V2Co2Rh in P4/mbm was studied in r²SCAN, where its mean V Bader volume equals 9.2 Å³, its mean Co Bader volume equals 12.5 Å³ and its mean Rh Bader volume equals 16.7 Å³.

rhombohedral Zn₂InAl in No. 166 was studied in r²SCAN, where its mean Zn Bader volume equals 18.7 Å³, its mean In Bader volume equals 21.4 Å³ and its mean Al Bader volume equals 13.4 Å³.

TiTa2Fe8Al in P3m1 was studied in r²SCAN, where its mean Ti Bader volume equals 10.2 Å³, its mean Ta Bader volume equals 15.8 Å³, its mean Fe Bader volume equals 13.2 Å³ and its mean Al Bader volume equals 10.0 Å³.

Within r²SCAN, cubic MgCu₂Ga in No. 225 is found to have a mean Mg Bader volume of 5.3 Å³, a mean Cu Bader volume of 16.4 Å³ and a mean Ga Bader volume of 16.8 Å³.

orthorhombic EuNiAs₂ in No. 63 was studied in r²SCAN, where its mean Eu Bader volume equals 19.1 Å³, its mean Ni Bader volume equals 13.2 Å³ and its mean As Bader volume equals 22.2 Å³.

Within r²SCAN, VFeAu in I4mm is found to have a mean V Bader volume of 10.5 Å³, a mean Fe Bader volume of 12.8 Å³ and a mean Au Bader volume of 20.5 Å³.

Within r²SCAN, orthorhombic SrCo₂Ga₂ in No. 70 is found to have a mean Sr Bader volume of 18.8 Å³, a mean Co Bader volume of 17.5 Å³ and a mean Ga Bader volume of 19.9 Å³.

monoclinic RbNpSnTe₃ in No. 11 was studied in r2SCAN+rVV10, where its mean Rb Bader volume equals 29.8 Å³, its mean Np Bader volume equals 23.8 Å³, its mean Sn Bader volume equals 27.9 Å³ and its mean Te Bader volume equals 49.0 Å³.

orthorhombic RbBi₄S₆ in No. 63 was studied in r2SCAN+rVV10, where its mean Rb Bader volume equals 25.9 Å³, its mean Bi Bader volume equals 23.5 Å³ and its mean S Bader volume equals 29.3 Å³.

CoRuP in Pnma was studied in r²SCAN, where its mean Co Bader volume equals 9.3 Å³, its mean Ru Bader volume equals 13.5 Å³ and its mean P Bader volume equals 11.9 Å³.

orthorhombic Pd₃BiAs in No. 71 was studied in r²SCAN, where its mean Pd Bader volume equals 17.7 Å³, its mean Bi Bader volume equals 25.5 Å³ and its mean As Bader volume equals 14.9 Å³.

tetragonal SrRhZnSi₂ in No. 119 was studied in r²SCAN, where its mean Sr Bader volume equals 17.1 Å³, its mean Rh Bader volume equals 21.2 Å³, its mean Zn Bader volume equals 14.5 Å³ and its mean Si Bader volume equals 18.7 Å³.

Within r²SCAN, cubic Ra₂SrTeO₆ in No. 225 is found to have a mean Ra Bader volume of 26.9 Å³, a mean Sr Bader volume of 15.2 Å³, a mean Te Bader volume of 8.4 Å³ and a mean O Bader volume of 14.5 Å³.

Within r2SCAN+rVV10, BaMgGeSe4 in P21/m is found to have a mean Ba Bader volume of 27.8 Å³, a mean Mg Bader volume of 7.1 Å³, a mean Ge Bader volume of 14.5 Å³ and a mean Se Bader volume of 35.7 Å³.

orthorhombic Hf₂ZrZnN in No. 63 was studied in r²SCAN, where its mean Hf Bader volume equals 16.2 Å³, its mean Zr Bader volume equals 16.0 Å³, its mean Zn Bader volume equals 22.2 Å³ and its mean N Bader volume equals 12.1 Å³.

TaW5Mo6 in Immm was studied in r²SCAN, where its mean Ta Bader volume equals 14.5 Å³, its mean W Bader volume equals 16.8 Å³ and its mean Mo Bader volume equals 15.4 Å³.

triclinic Sr₄CoMn₂O₉ in No. 1 was studied in r2SCAN+U, where its mean Sr Bader volume equals 16.0 Å³, its mean Co Bader volume equals 11.2 Å³, its mean Mn Bader volume equals 6.5 Å³ and its mean O Bader volume equals 13.2 Å³.

Within r2SCAN+rVV10, tetragonal SrAc₂S₄ in No. 122 is found to have a mean Sr Bader volume of 18.3 Å³, a mean Ac Bader volume of 23.6 Å³ and a mean S Bader volume of 29.0 Å³.

Within r²SCAN, trigonal AcScUO₆ in No. 163 is found to have a mean Sc Bader volume of 8.5 Å³, a mean Ac Bader volume of 23.1 Å³, a mean U Bader volume of 14.3 Å³ and a mean O Bader volume of 16.1 Å³.

monoclinic Fr₂VSe₂S in No. 12 was studied in r2SCAN+rVV10, where its mean Fr Bader volume equals 44.2 Å³, its mean V Bader volume equals 10.9 Å³, its mean Se Bader volume equals 44.1 Å³ and its mean S Bader volume equals 32.9 Å³.

orthorhombic Nb₁₄RhIr in No. 65 was studied in r²SCAN, where its mean Nb Bader volume equals 16.9 Å³, its mean Rh Bader volume equals 19.8 Å³ and its mean Ir Bader volume equals 22.5 Å³.

monoclinic Na₃GaSe₃ in No. 14 was studied in r2SCAN+rVV10, where its mean Na Bader volume equals 10.1 Å³, its mean Ga Bader volume equals 13.8 Å³ and its mean Se Bader volume equals 43.2 Å³.

monoclinic SrYb(CN₂)Cl₂ in No. 8 was studied in r²SCAN, where its mean Sr Bader volume equals 18.0 Å³, its mean Yb Bader volume equals 16.4 Å³, its mean C Bader volume equals 6.3 Å³, its mean N Bader volume equals 17.3 Å³ and its mean Cl Bader volume equals 30.6 Å³.

tetragonal CePdCuGe₂ in No. 119 was studied in r²SCAN, where its mean Ce Bader volume equals 20.8 Å³, its mean Pd Bader volume equals 19.3 Å³, its mean Cu Bader volume equals 14.3 Å³ and its mean Ge Bader volume equals 18.8 Å³.

triclinic C₁₅H₁₃NO₃ in No. 2 was studied in r2SCAN+rVV10, where its mean C Bader volume equals 10.3 Å³, its mean H Bader volume equals 6.2 Å³, its mean O Bader volume equals 15.3 Å³ and its mean N Bader volume equals 6.5 Å³.

Within r2SCAN+U, tetragonal PaPu₄O₁₀ in No. 87 is found to have a mean Pa Bader volume of 15.0 Å³, a mean Pu Bader volume of 15.6 Å³ and a mean O Bader volume of 12.2 Å³.

Within r²SCAN, Ag5Zn2Al5 in C2/m is found to have a mean Ag Bader volume of 19.1 Å³, a mean Zn Bader volume of 15.1 Å³ and a mean Al Bader volume of 13.4 Å³.

monoclinic Y₅Sc in No. 8 was studied in r²SCAN, where its mean Y Bader volume equals 31.3 Å³ and its mean Sc Bader volume equals 32.2 Å³.

Hg2NbF6 in P-31m was studied in r2SCAN+rVV10, where its mean Hg Bader volume equals 26.4 Å³, its mean Nb Bader volume equals 8.5 Å³ and its mean F Bader volume equals 14.0 Å³.

Within r²SCAN, monoclinic Mg₄Pd₄Si₃ in No. 15 is found to have a mean Mg Bader volume of 6.2 Å³, a mean Pd Bader volume of 25.2 Å³ and a mean Si Bader volume of 18.9 Å³.

Within r²SCAN, monoclinic Y₆C₂AsSe₃ in No. 12 is found to have a mean Y Bader volume of 15.1 Å³, a mean C Bader volume of 22.6 Å³, a mean As Bader volume of 30.6 Å³ and a mean Se Bader volume of 31.2 Å³.

Within r²SCAN, orthorhombic TiAlSi in No. 63 is found to have a mean Ti Bader volume of 10.8 Å³, a mean Al Bader volume of 15.0 Å³ and a mean Si Bader volume of 18.9 Å³.